First-principles data

Formula & Space group & System & Method & SOC-corrected G₀W₀ bandgap (HSE06 starting point) [eV] & Exchange splitting of the conduction band minimum from G0W0 on top of HSE06 including spin-orbit coupling [eV] & Onset of unoccupied d states measured from E_C (G0W0+SOC, HSE06 starting point) [eV] \\
\hline
rhombohedral Cr1 Mo1 O3 & R3c, No. 161 & start: HSE06 & spin-polarised G₀W₀@HSE06 (with PBEsol+U's spin-orbit coupling added) & 2.60 & 0.85 & 0.00 \\